Compound	Space group	Theory	Volumetric mass density [g/cm3]	Mean distance to the closest neighbouring atom [Å]	a-axis lattice constant [Å]	b lattice parameter [Å]	c-axis length [Å]	Lattice angle β of the conventional cell [degrees]
ordered Ge0.5Sn0.5Si2N4	Pm, #6	GGA-PBE	4.144	1.772	7.890	3.038	7.966	119.3